Calculated properties

Crystal; System; Theory; Remark; Result
amorphous Si4O5N2; Co on Si's site; HSE06; "this method failed its lab check in oxides; a learned potential made the glass; HSE06 spreads holes too much in silica"; "standard deviation of the (0/-1) charge transition level above the VBM across sites 0.45 eV; standard deviation of the (-1/-2) charge transition level above the VBM across sites 0.46 eV"
Si–N glass (42.9 at.% Si and 57.1 at.% N); Ru interstitial; HSE06; "this method failed its lab check in oxides; a learned potential made the glass; often metastable"; standard deviation of the (+3/+2) charge transition level above the VBM across sites 0.33 eV
O₀.₄₅₄₅Hf₀.₁₈₁₈Si₀.₁₈₁₈N₀.₁₈₁₈ glass; Si antisite on the O site; HSE06; "this method failed its lab check in oxides; a learned potential made the glass"; standard deviation of the (+2/-1) charge transition level above the VBM across sites 0.19 eV
O₀.₆₂₅Al₀.₂₅Hf₀.₁₂₅ glass; substitutional vanadium impurity at the Hf site; HSE06; "this method failed its lab check; a learned potential made the glass"; "standard deviation of the (+1/0) charge transition level above the VBM across sites 0.37 eV; standard deviation of the (0/-1) charge transition level above the VBM across sites 0.42 eV; standard deviation of the (-1/-2) charge transition level above the VBM across sites 0.16 eV"